Computed values

| Crystal | Space group | Case | Method | Remark | Result | measured |
|---|---|---|---|---|---|---|
| K4NpPu3O8 | R-3m | - | r2SCAN+U | - | d_NN(Pu–O) 2.39 Å; d_NN(Np–O) 2.40 Å; d_NN(K–O) 2.83 Å | - |
| sodium manganese trifluoride | Pnma | - | r2SCAN+U | - | 11 component of the elastic stiffness tensor in Voigt notation 126 GPa; 12 component of the elastic stiffness tensor in Voigt notation 43.7 GPa; 13 component of the elastic stiffness tensor in Voigt notation 55.1 GPa; 22 component of the elastic stiffness tensor in Voigt notation 108 GPa; 23 component of the elastic stiffness tensor in Voigt notation 40.0 GPa; 33 component of the elastic stiffness tensor in Voigt notation 95.8 GPa | - |
| AlInNa2Se2S2 | C2 | - | DFT-PBEsol | - | relative permittivity ε_r (electronic contribution, averaged over directions) 4.849; n_avg (long-wavelength limit, mean over directions) 2.202 | - |
| Gd0.125Y0.875AlO3 | Pnma | random alloy | DFT-r2SCAN | - | formation energy from the elements -3.63 eV/atom | - |
| SrBaTe4 | P4/nbm | - | r2SCAN with spin–orbit coupling | The undoped crystal's own electrons and holes change the coefficient by 10 μV/K or more up to 10¹⁸ per cm³ at 600 K and up to 10¹⁹ at 900 K, and the second set's often at heavier doping and lower temperature too. Those values hang on the gap, and on giving electrons and holes the same relaxation time. r2SCAN usually makes a gap too narrow. HSE06 gives these bands a gap of 0.94 eV | undoped electrical conductivity over relaxation time at room temperature 3.4e-05 ×10¹⁸ per Ω m s; undoped electrical conductivity over relaxation time at 600 K 0.032 ×10¹⁸ per Ω m s; undoped electrical conductivity over relaxation time at 900 K 0.40 ×10¹⁸ per Ω m s | - |
| Sr3Zn3In | C2/m | - | DFT-r2SCAN | - | density of states at the Fermi level 0.63 per eV per atom | - |
| CdHgSe2 | P4/mmm | on the lattice of CdHgS2 | DFT-r2SCAN | - | DOS within ~0.2 eV of E_F 0.270 states/eV per atom; avg. Fermi velocity v_F 6.407 10⁵ m/s; G_VRH 36.15 GPa; modulus of elasticity (Hill average) 98.50 GPa; elastic stiffness c11 166.8 GPa; elastic stiffness c12 113.9 GPa | - |
| Cu3Zn | I4/mmm | - | DFT-r2SCAN | - | root mean square Fermi velocity 12.07 10⁵ m/s; plasma frequency ω_p along a 9.28 eV; unscreened plasma frequency along b 9.28 eV; ħω_p,c 9.64 eV | - |
| SrCa2PdO5 | Immm | - | DFT-r2SCAN | - | compression modulus 128 GPa | - |
| SnY2S | R-3m | at the lattice parameters of Y2GeS | DFT-r2SCAN | - | min. optical phonon freq. at Γ (imag. as negative) 141.4 cm^-1 | - |
| Mg2Sc6O | Fm-3m | at 1.5 GPa | DFT-HSE06 | - | V/N 20.5 Å³/atom | - |
| AuAgSr2O4 | C2/m | - | MACE-MPA-0 (machine-learned potential) | - | compression modulus 75 GPa | - |
| AgYBaTe2Se | Cmcm | T/K = 600 | r2SCAN+rVV10 | - | percentage ratio of third-order to harmonic forces under classical thermal sampling 30; 4ph percentage of the scattering rate of heat-carrying modes 15; tunnelling contribution as a percentage of thermal conductivity 17 | - |
| Zr3P4 | I-43d | - | DFT-r2SCAN | - | V/N 17.6 Å³/atom | - |
| RuV3Nb2 | R-3m | - | DFT-r2SCAN | - | Nb 4d projected DOS at the Fermi level (states/eV per Nb atom) 0.59; V 3d projected DOS at the Fermi level (states/eV per V atom) 0.82; Ru 4d projected DOS at the Fermi level (states/eV per Ru atom) 0.41 | - |
| PbZr2C MAX phase | - | - | DFT-r2SCAN | - | elastic shear modulus 76.1 GPa; E 190 GPa; Poisson coefficient 0.25; density ρ 8.93 g/cm3; bulk modulus under hydrostatic loading 125 GPa; universal anisotropic index 0.01 | density 9.2 g/cm³ (M2AX (211 MAX phase), theoretical density from lattice parameters) |
| ZnTi2N | R-3m | - | DFT-r2SCAN | - | DOS within ~0.2 eV of E_F 0.603 states/eV per atom; avg. Fermi velocity v_F 3.073 10⁵ m/s; Drude ħω_p (rms average over x, y and z) 3.821 eV; Drude ħω_p (ab-plane component) 3.960 eV; intraband plasma energy for polarisation parallel to the c axis 3.525 eV; direction-averaged ρλ 12.47 10⁻¹⁶ Ω m² | - |
| NbFrOBr4 | C2 | - | r2SCAN+rVV10 | - | d_NN(Nb–O) 1.75 Å; d_NN(Nb–Br) 2.53 Å; d_NN(Fr–Br) 3.60 Å | - |
| InTcNbSc | I-4m2 | - | DFT-r2SCAN | - | net spin moment 0.15 μ_B/atom | - |
| Li2HPO3·H2O | P21/c | Li vacancy, site 4e at 0.31 0.16 0.44 | r2SCAN+rVV10 with HSE06 band edges | further charges may be stable | E_ZPL (electron capture, initial charge 0) 5.61 eV; lattice relaxation energy for electron capture by the 0 charge state 1.33 eV; mean phonon energy E_ph for capture of an electron by the 0 charge state 90 meV; lower bound on the electron–phonon coupling strength (Huang–Rhys S) for electron capture at defect charge 0 14.7; classical barrier for electron capture by multiphonon emission at a center of charge 0 3.45 eV; vertical emission energy for radiative electron capture by the 0 state 4.28 eV | - |
| Cs2Pb3PoC2O6F2 | R3m | - | PBE0 | - | calculated band gap E_g 2.83 eV | - |
| WPdNi2Ge2 | P4mm | - | DFT-PBEsol | - | formation energy from the elements -0.18 eV/atom | - |
| tetragonal Ba2PbO4 (001) covered by orthorhombic CrB (010) | - | - | r2SCAN+rVV10 | - | shortest nearest-neighbor distance across the interface 1.69 Å; dipole potential step across the interface 2.09 eV | - |
| Cu3Sc2Se6O18 | P2_1/c | - | DFT-r2SCAN | - | valence-band separation E_v1 − E_v2 within the VBM spin channel 0.00 eV | - |